{"compound": "Ba2BiNbO6", "space_group": "R-3", "method": "HSE06", "magnetic moment per formula unit [μB]": 0.00}